{"compound": "orthorhombic Fe3Co3Ni2", "space_group": "Fmmm", "method": "MACE-MPA-0 (machine-learned potential)", "unit-cell volume (Z = 4) [Å³]": 363.6}
{"compound": "CdSnTe2", "space_group": "R-3m", "method": "PBE", "cell volume V (hexagonal axes) [Å³]": 365.6, "number of atoms in the cell": 12, "volume per atom [Å³]": 30.47}